## Bi4NiScZn3 (space group P6_3/mmc, no. 194)
r2SCAN+rVV10 results
unit cell volume (Z = 2): 400.5 Å³

## PdRhTi4 (space group P4/mmm, no. 123)
HSE results
unit cell volume (Z = 1): 92.88 Å³
volume per atom: 15.48 Å³

## Br5Cs2SU (space group I4mm, no. 107)
r2SCAN+U results
unit cell volume: 679.0 Å³
number of formula units Z: 2
volume per atom: 37.72 Å³

## Al2C6Cl10N2S4 (space group P-1, no. 2)
rVV10 results
unit cell volume: 519.3 Å³
number of formula units Z: 1

## Br2O6V2Zr (space group P-3m1, no. 164)
r²SCAN results
unit cell volume (Z = 1): 206.4 Å³
volume per atom: 18.76 Å³

## gamma-O8P2Zn3 (space group P2_1/c, no. 14)
PET-OMat-S (machine-learned potential) results
unit cell volume: 335.8 Å³
number of atoms in the cell: 26

## KTe2V (space group R3m, no. 160)
GGA-PBEsol results
unit cell volume (hexagonal axes): 339.4 Å³
number of formula units Z: 3

## SrAg2Pd (space group Cmcm)
GGA-PBEsol results
unit cell volume: 341.4 Å³
number of formula units Z: 4

## Co2Ni2Pt (space group C2/m, no. 12)
SevenNet-0 (machine-learned potential) results
unit cell volume (10 atoms): 119.1 Å³

## YBS3 (space group C2/m)
optB88-vdW results
unit cell volume: 362.2 Å³
number of atoms in the cell: 20

## Ru2V3 (space group C2/m, no. 12)
GGA-PBEsol results
unit cell volume (Z = 2): 130.1 Å³

## TaNbAs4 (space group Cm)
GGA-PBEsol results
unit cell volume: 212.5 Å³
number of atoms in the cell: 12